Computed values

MACE-MPA-0 (machine-learned potential) run on PtTe2 (#194) (remark: doubtful: it includes the strain energy of another functional's geometry) finished: formation energy = -0.1 eV/atom; vs measured: PtTe2 (P-3m1): formation enthalpy = -14 kcal/mol (298 K)
GGA-PBEsol run on Fe2Pt2PdNi2 (C2/m), +1% uniaxial strain along [001], other dimensions held finished: density of states within about 0.2 eV of the Fermi level = 0.911 states/eV per atom, spin polarisation near the Fermi level = -52.24 %, largest spin moment on one atom = 2.866 μB, energy relative to the unstrained cell = 1.185 meV/atom, uniaxial stress, positive in tension = 3.167 GPa
r²SCAN run on CaAu2Zn2Ga (P-3m1) finished: interband ε2 (0.5 eV) = 70, interband ε2 (0.75 eV) = 41, interband ε2 (1 eV) = 22, interband ε2 (1.25 eV) = 20, interband ε2 (1.5 eV) = 22, interband ε2 (2 eV) = 17
r²SCAN run on NbCrGaO6 (#102) finished: net magnetic moment = 0.2 μB/atom
r²SCAN run on Al2Ag4Mg (#166) finished: formation energy = 0.0 eV/atom
HSE06 + spin-orbit coupling run on MoHgO4 (#15), holes in the valence band finished: Seebeck coefficient at 600 K (doping 1e+18 per cm³) = 711 μV/K, Seebeck coefficient at 600 K (doping 1e+19 per cm³) = 513 μV/K, Seebeck coefficient at 600 K (doping 1e+20 per cm³) = 317 μV/K, Seebeck coefficient at 600 K (doping 1e+21 per cm³) = 141 μV/K
r²SCAN run on Zn2Sc3Si3 (#63) finished: plasma frequency = 2.78 eV, rms Fermi velocity = 3.28 ×10⁵ m/s, resistivity times mean free path = 22.6 ×10⁻¹⁶ Ω m², lowest plasma frequency = 2.64 eV, highest plasma frequency = 3.03 eV, resistivity times mean free path along best axis = 19.0 ×10⁻¹⁶ Ω m²
r2SCAN + spin-orbit coupling run on CdYCsSe3 (#63), n-type conduction finished: highest power factor over relaxation time (with a coefficient of at least 100 microvolt per K, 300 K) = 7.4 ×10¹⁰ W/(m K² s)
r2SCAN+rVV10 run on MgSrBaSbP (#36) finished: rms displacement along one axis at 0 K (Ba) = 0.042 Å, rms displacement along one axis at 0 K (Sr) = 0.044 Å, rms displacement along one axis at 0 K (Mg) = 0.060 Å, rms displacement along one axis at 0 K (Sb) = 0.039 Å, rms displacement along one axis at 0 K (P) = 0.055 Å
r²SCAN run on SnCoF6 (10-10) surface (#148), 6.0 Å thick film finished: largest spin moment on one atom = 2.677 μB
r²SCAN run on SnPb2SrTe4 (#123) finished: formation energy = -0.8 eV/atom
r2SCAN+rVV10 run on C10H8N2S2 (#20) finished: mean electron effective mass = 4.20 m_e